DFT results

We ran r²SCAN+rVV10 on melt-quenched amorphous GeTeSe (atomic ratio Ge:Te:Se = 14:38:48) (remark: a learned potential made the glass; this method failed its lab check; its conductivities tend to be low) and found that its AF thermal conductivity at 600 K is 0.128 W/m·K.